DFT results

SCAN+rVV10 run on ScNa2O6Cl (R-3, #148) finished: volume of the conventional unit cell (hexagonal axes) = 297.6 Å³, number of formula units Z = 3, volume per atom = 9.919 Å³
DFT-r2SCAN run on AcSi3 (P63/mmc) finished: conventional cell volume (Z = 2) = 171.1 Å³
DFT-r2SCAN run on MgCe2Ge2 (P4/mbm, #127) finished: volume of the unit cell (Z = 2) = 248.9 Å³
DFT-PBEsol run on Al3GaN2As2 (Cmm2, #35) finished: cell volume V = 252.8 Å³, number of atoms in the cell = 16, volume per atom = 15.80 Å³
r²SCAN+rVV10 run on VAgK2Se4 (Fddd, #70) finished: volume of the unit cell = 1793 Å³, number of formula units Z = 8
PET-OMat-S (machine-learned potential) run on Nb2TaTiN4 (P4mm, #99) finished: unit cell volume = 85.36 Å³, number of atoms in the cell = 8
PET-OMAD-S (machine-learned potential) run on ScHf3 (P63/mmc) finished: unit cell volume = 174.6 Å³, number of atoms in the cell = 8
r²SCAN+U run on Fe11O16 (P2/m) finished: unit cell volume (Z = 1) = 302.1 Å³
DFT-r2SCAN run on beta-zinc oxalate finished: volume of the conventional unit cell (Z = 2) = 145.3 Å³, volume per atom = 10.38 Å³
DFT (LDA) run on SnRh5 (Cmmm, #65) finished: cell volume V = 169.7 Å³, number of formula units Z = 2
r²SCAN-L run on Au3Hf (Pmmn, #59) finished: volume of the conventional unit cell (8 atoms) = 146.8 Å³
r²SCAN+rVV10 run on RuPbTeO6 (P-31c, #163) finished: volume of the conventional unit cell = 252.9 Å³, number of atoms in the cell = 18
r²SCAN+rVV10 run on InTiPd2 (Fm-3m, #225) finished: unit cell volume (16 atoms) = 259.2 Å³
r²SCAN+rVV10 run on CuI (P21/m) finished: unit cell volume (Z = 2) = 105.2 Å³
DFT-r2SCAN run on Zr4GeSi3 (Pm, #6) finished: volume of the conventional unit cell = 143.4 Å³, number of formula units Z = 1
DFT-PBE run on AlMnVC (P-6m2, #187) finished: volume of the conventional unit cell = 92.20 Å³, number of formula units Z = 2
DFT-PBEsol run on PdPtSi4 (R-3m, #166) finished: unit cell volume (hexagonal axes, 18 atoms) = 286.1 Å³, volume per atom = 15.90 Å³
r²SCAN+D3(BJ) run on MoW2Ge6 (C222, #21) finished: cell volume V = 266.9 Å³, number of formula units Z = 2
MACE-MPA-0 (machine-learned potential) run on Sc2BaSnO6 (R3) finished: cell volume V (hexagonal axes) = 417.9 Å³, number of formula units Z = 3
DFT-r2SCAN run on AgAu (R-3m, #166) finished: unit cell volume (hexagonal axes) = 104.3 Å³, number of formula units Z = 3
optPBE-vdW run on Cu2W3Ta (Cmmm, #65) finished: unit cell volume (12 atoms) = 184.8 Å³
PET-MAD-S 1.6+D3(BJ) (machine-learned potential) run on Sb2STe2 (C2/m, #12) finished: unit cell volume (Z = 4) = 607.9 Å³, volume per atom = 30.40 Å³
PET-OMat-S (machine-learned potential) run on nickel carbodiimide (Cmcm, #63) finished: volume of the unit cell = 157.4 Å³, number of formula units Z = 4
DFT-r2SCAN run on Al2Cu4Ag (I4/mmm, #139) finished: unit cell volume = 182.6 Å³, number of atoms in the cell = 14